Computed values

With r²SCAN, we obtain for InNbTeO₅(TeO₃) (Pca2₁, #29) an optical permittivity ε_opt of 4.86, a vibrational part of the static dielectric constant of 31.4, an index of refraction of 2.20, a birefringence of 0.111, an electronic zero-frequency reflectivity R(0) of 0.141 and an αe of 21.6 Å³ per formula unit. With r²SCAN, we obtain for a neutral vacant P site in magnesium cobalt phosphide MgCo₆P₄ (P6̄m2, #187) (3k site at (0.81, 0.19, 0.5), P-rich conditions) a formation energy of the unrelaxed defect of 3.50 eV and a ΔM_tot of -1.6 μB. Calculations on the hexagonal Ta₃AlC₂(0001)/rhombohedral CaCN₂(011̄2) interface with r2SCAN+rVV10 (remark: this method failed a lab check: work of separation) yield a work of separation W_sep of 1.33 J/m². Calculations on BaLaAuTeSe₂ (Cmcm, #63) with HSE06 + SOC yield an undoped Seebeck coefficient at 900 K of 38 μV/K. Calculations on 4H-SiC(0001̄) covered by Cr₃Ge with r²SCAN yield an interfacial energy of 2.38 J/m². With r²SCAN, we obtain for the lanthanum scandium rhodium antimonide La₂ScRh₄Sb₃ (P4̄m2, #115) a La 5d orbital occupancy per atom of 2.1, a centre of gravity of the occupied La 5d states with respect to the Fermi energy of -2.40 eV, a La 4f orbital occupancy per atom of 0.2, a centre of gravity of the occupied La 4f states with respect to the Fermi energy of -1.83 eV, a Sc 3d orbital occupancy per atom of 1.8 and a centre of gravity of the occupied Sc 3d states with respect to the Fermi energy of -2.26 eV. Calculations on electrons in RbOH·H2O (Cmc21) with r2SCAN + SOC yield a thermopower at 300 K for a doping level of 1e+18 cm⁻³ of -391 μV/K, a thermopower at 300 K for a doping level of 1e+19 cm⁻³ of -202 μV/K and a thermopower at 300 K for a doping level of 1e+20 cm⁻³ of -62 μV/K. Calculations on the copper magnesium indium selenide CuMg₂InSe₄ (Cm, #8) (gap: HSE06, wavelength: 2000, height: 400) with r2SCAN with the gap of HSE06, with independent particles yield a maximum principal index of refraction at λ = 2000 nm of 2.60.